Simulation summary

compound; space group; method; unit cell volume [Å³]; number of atoms in the cell
NaNdO2; I41/amd; DFT (PBE); 247.8; 16